DFT results

Compound & Symmetry & Case & Functional & Remark & Result & observed \\
\hline
La4NiIn & P21/m & - & DFT (r2SCAN) & - & convex hull distance ΔE$_{hull}$ 41 meV/atom; E$_{coh}$ 4.13 eV per atom; N(E$_{F}$) 0.87 per eV per atom; band-structure Sommerfeld coefficient γ$_{band}$ 12.30 mJ/(mol K²); ρ$_{calc}$ 6.60 g cm⁻³ & - \\
Ba12Pd5O2 & C2/m & - & DFT (r2SCAN) & - & convex hull distance ΔE$_{hull}$ 83 meV/atom; E$_{coh}$ 3.52 eV per atom; N(E$_{F}$) 0.39 per eV per atom; band-structure Sommerfeld coefficient γ$_{band}$ 17.7 mJ/(mol K²); ρ$_{calc}$ 5.28 g cm⁻³ & - \\
barium magnesium tin selenide (BaMgSn$_{2}$Se$_{6}$) & #140 & - & PET-MAD, harmonic, at constant volume, on a structure that the potential relaxed and DFT didn't & - & harmonic heat capacity at 298 K by a learned potential 237 J/(mol K) & - \\
amorphous Ta78Ti17Si5 oxide & - & - & r2SCAN+rVV10 & a learned potential made the glass & phonon entropy S$_{ph}$ (T = 300 K) 2.38 k_B per atom; E$_{ZPE}$ 73.4 meV/atom & - \\
La8Ga2Al & C2/m & - & DFT (r2SCAN) & - & convex hull distance ΔE$_{hull}$ 87 meV/atom; E$_{coh}$ 3.98 eV per atom; N(E$_{F}$) 0.79 per eV per atom; band-structure Sommerfeld coefficient γ$_{band}$ 20.6 mJ/(mol K²); ρ$_{calc}$ 6.08 g cm⁻³ & - \\
Fe2P-type Pd$_{2}$Ge & - & - & r2SCAN, quasi-harmonic to first order, at constant pressure, with the electrons' part, if any & - & C$_{P}$ (r²SCAN, T = 300 K) 74.7 J/(mol K) & - \\
tungsten molybdenum nitride (W$_{5}$MoN$_{6}$) & #156 & - & PBEsol+DMFT & - & γ 19.98 mJ/(mol K²) & - \\
HfZrRuCo & F-43m & (110) surface, 6.7 Å film & PBEsol+DMFT & - & γ 9.800 mJ/(mol K²) & - \\
LaMg2Pd2 & I4/mmm & - & DFT (r2SCAN) & - & convex hull distance ΔE$_{hull}$ 19 meV/atom; E$_{coh}$ 3.77 eV per atom; N(E$_{F}$) 0.45 per eV per atom; band-structure Sommerfeld coefficient γ$_{band}$ 5.25 mJ/(mol K²); ρ$_{calc}$ 6.19 g cm⁻³ & - \\
intermetallic CaLaZn$_{3}$ & #63 & - & DFT (r2SCAN) & - & convex hull distance ΔE$_{hull}$ 26 meV/atom; E$_{coh}$ 2.40 eV per atom; N(E$_{F}$) 0.86 per eV per atom; band-structure Sommerfeld coefficient γ$_{band}$ 10.15 mJ/(mol K²); ρ$_{calc}$ 5.15 g cm⁻³ & - \\
Fe3AlSi2 & P4/mmm & - & PBEsol+DMFT & - & γ 10.902 mJ/(mol K²) & - \\
nickel oxide (NiO) & #131 & - & DFT (PBEsol) & - & average linear CTE at 300 K 5.314 10⁻⁶/K; Grüneisen γ(300 K) 1.007; C$_{p}$ at 300 K 37.00 J/(mol K); entropy at 298.15 K 33.26 J/(mol K) & NiO (Fm-3m): linear thermal expansion coefficient = 14 10⁻⁶/K, heat capacity = 10.6 cal/(mol K) (298 K); NiO (cubic, Fm-3m): standard entropy = 38 J/(mol K) (298 K); NiO (trigonal, R-3m): Grüneisen parameter = 1.391 (single crystal, 296 K, ultrasonic pulse) \\
magnesium ruthenium rhodium antimonide (MgRuRhSb) & #216 & - & DFT (r2SCAN) & - & convex hull distance ΔE$_{hull}$ 59 meV/atom; E$_{coh}$ 4.40 eV per atom; N(E$_{F}$) 0.41 per eV per atom; band-structure Sommerfeld coefficient γ$_{band}$ 3.92 mJ/(mol K²); ρ$_{calc}$ 9.45 g cm⁻³; formation energy with SOC -0.399 eV per atom & - \\
intermetallic Ti$_{2}$Zn$_{2}$Ga & #65 & - & DFT (r2SCAN) & - & convex hull distance ΔE$_{hull}$ 135 meV/atom; E$_{coh}$ 3.28 eV per atom; N(E$_{F}$) 0.66 per eV per atom; band-structure Sommerfeld coefficient γ$_{band}$ 7.80 mJ/(mol K²); ρ$_{calc}$ 6.34 g cm⁻³ & - \\
Ti4CuNiAl6 & P-3m1 & - & PBEsol+DMFT & - & γ 35.15 mJ/(mol K²) & - \\
lacunar spinel GaTa$_{4}$Se$_{8}$ & - & - & DFT (r2SCAN) & - & convex hull distance ΔE$_{hull}$ 2 meV/atom; E$_{coh}$ 5.10 eV per atom; N(E$_{F}$) 0.56 per eV per atom; band-structure Sommerfeld coefficient γ$_{band}$ 17.0 mJ/(mol K²); ρ$_{calc}$ 8.32 g cm⁻³; formation energy with SOC -0.881 eV per atom & - \\
SrAu2ZnSn & I-4m2 & - & DFT (r2SCAN) & - & convex hull distance ΔE$_{hull}$ 39 meV/atom; E$_{coh}$ 3.23 eV per atom; N(E$_{F}$) 0.46 per eV per atom; band-structure Sommerfeld coefficient γ$_{band}$ 5.45 mJ/(mol K²); ρ$_{calc}$ 9.54 g cm⁻³; formation energy with SOC -0.567 eV per atom & - \\
scheelite-type calcium tungstate (CaWO4) & - & - & r2SCAN+U, quasi-harmonic to first order, at constant pressure, with the electrons' part, if any & - & C$_{P}$ (r²SCAN+U, T = 300 K) 114.0 J/(mol K) & heat capacity = 116 J/(mol K) (scheelite, 292 to 323 K) \\
Hf3IrAl3Ge2 & P-62m & - & DFT (r2SCAN) & - & convex hull distance ΔE$_{hull}$ 79 meV/atom; E$_{coh}$ 5.68 eV per atom; N(E$_{F}$) 0.57 per eV per atom; band-structure Sommerfeld coefficient γ$_{band}$ 12.06 mJ/(mol K²); ρ$_{calc}$ 10.34 g cm⁻³; formation energy with SOC -0.713 eV per atom & - \\
intermetallic SrMg$_{2}$Ni$_{2}$ & #139 & - & DFT (r2SCAN) & - & convex hull distance ΔE$_{hull}$ 127 meV/atom; E$_{coh}$ 2.91 eV per atom; N(E$_{F}$) 0.51 per eV per atom; band-structure Sommerfeld coefficient γ$_{band}$ 5.95 mJ/(mol K²); ρ$_{calc}$ 4.17 g cm⁻³ & - \\
RuRhPt4 & P4/mmm & - & DFT (r2SCAN) & - & convex hull distance ΔE$_{hull}$ 11 meV/atom; E$_{coh}$ 5.76 eV per atom; N(E$_{F}$) 1.04 per eV per atom; band-structure Sommerfeld coefficient γ$_{band}$ 14.76 mJ/(mol K²); ρ$_{calc}$ 18.43 g cm⁻³; formation energy with SOC -0.014 eV per atom & - \\
strontium calcium copper oxide (SrCa$_{3}$Cu$_{2}$O$_{6}$) & #8 & - & DFT (r2SCAN) & - & S$_{vib}$ at 50 K 11 J/(mol K); S$_{vib}$ at 100 K 56 J/(mol K); S$_{vib}$ at 200 K 168 J/(mol K); S$_{vib}$ at 298 K 260 J/(mol K); S$_{vib}$ at 600 K 450 J/(mol K); S$_{vib}$ at 1000 K 598 J/(mol K) & - \\
intermetallic SrCuAgSn$_{2}$ & #119 & - & DFT (r2SCAN) & - & convex hull distance ΔE$_{hull}$ 41 meV/atom; E$_{coh}$ 3.35 eV per atom; N(E$_{F}$) 0.32 per eV per atom; band-structure Sommerfeld coefficient γ$_{band}$ 3.70 mJ/(mol K²); ρ$_{calc}$ 6.82 g cm⁻³; formation energy with SOC -0.338 eV per atom & - \\
intermetallic Lu$_{8}$CoIn$_{3}$ & #186 & - & DFT (r2SCAN) & - & convex hull distance ΔE$_{hull}$ 0.0 meV/atom; E$_{coh}$ 4.28 eV per atom; N(E$_{F}$) 0.14 per eV per atom; band-structure Sommerfeld coefficient γ$_{band}$ 4.1 mJ/(mol K²); ρ$_{calc}$ 10 g cm⁻³ & - \\